With r2SCAN+SOC, we obtain for Pb2CuS3 (Immm) a conventional cell volume of 275.8 Å³ and a number of atoms in the cell of 12.